Calculated properties

[r2SCAN+U] manganese metatitanate (MnTiO3) in P-1: magnetic moment = 0.0 μB per atom